First-principles data

We ran DFT-r2SCAN on Cu2GaFeO4 [P-6m2] ([1-100], [0001] shear strain component = +2.25%) and found that its largest on-site spin moment is 4.030 μ_B, its strain energy Es is 0.493 meV atom⁻¹ and its shearing stress (τ) is 0.595 GPa. When Rb11SrK4Zn8Ge8 [Cm] is calculated with DFT-HSE06, the largest on-site spin moment is 0.025 μ_B. When KLiMnO2 [C2/m] (FM spin arrangement) is calculated with DFT-r2SCAN, the largest on-site spin moment is 4.361 μ_B. When a 2D sheet of MnTe2S6 [C2/m] (1-layer-thick film) is calculated with HSEsol, the largest on-site spin moment is 3.380 μ_B.